1. glassy aluminum silicon yttrium oxide (Al$_{0.53}$Si$_{0.34}$Y$_{0.13}$O$_{1.67}$): r²SCAN+rVV10 (remark: a learned potential made the glass) vibrational entropy at 300 K 1.76 k_B per atom, zero-point vibrational energy 92.6 meV per atom
2. Al$_{5}$Mg$_{7}$Ba (Imm2): r2SCAN meta-GGA E_above_hull 22 meV per atom, cohesive energy 2.55 eV per atom, N(E$_{F}$) 0.38 per eV per atom, unenhanced Sommerfeld coefficient γ 11.6 mJ/(mol K²), density ρ 2.59 g/cm^3